Compound	Symmetry	Functional	Remark	Result
AgZnAsO$_4$	I$\bar{4}$	r2SCAN	-	volume of the conventional unit cell 204.8 Å³; number of formula units Z 2
Lu2Pd3ZnSi4	P-4m2	HISS	-	volume of the conventional unit cell (10 atoms) 164.8 Å³
rutile NbO$_2$	P4$_2$/mnm	r2SCAN	-	volume of the conventional unit cell 70.62 Å³; number of atoms in the cell 6; volume per atom 11.77 Å³
Cu$_2$ScAlO$_4$	P$\bar{6}$m2	rigid-ion Morse (force field)	-	volume of the conventional unit cell (Z = 2) 181.3 Å³
Tb4CuS3	R-3m	r2SCAN	-	volume of the conventional unit cell (hexagonal axes, 24 atoms) 523.2 Å³; volume per atom 21.80 Å³
Ag$_5$MgBeAl$_5$Te$_{12}$	P1	HSEsol	-	volume of the conventional unit cell 702.5 Å³; number of formula units Z 1
TiSe2	Pnma	SevenNet-l3i5 (machine-learned potential)	doubtful: it relaxed to a cell whose proportions differ from the given one's by over 8%	volume of the conventional unit cell 236.6 Å³; number of atoms in the cell 12; volume per atom 19.72 Å³
TaRuCu$_2$	I4/mmm	r2SCAN	-	volume of the conventional unit cell (8 atoms) 108.2 Å³
Ti2InGa	P4/mmm	PET-OMat-S (machine-learned potential)	-	volume of the conventional unit cell 70.18 Å³; number of formula units Z 1; volume per atom 17.55 Å³
CaAg4Zn2	I4/mmm	r2SCAN+rVV10	-	volume of the conventional unit cell 252.0 Å³; number of atoms in the cell 14
Ag3AuS2	R32	PET-OMAD-S+D3(BJ) (machine-learned potential)	-	volume of the conventional unit cell (hexagonal axes) 392.5 Å³; number of atoms in the cell 18
AlGaN$_2$	P$\bar{4}$m2	PBEsol	-	volume of the conventional unit cell (8 atoms) 87.33 Å³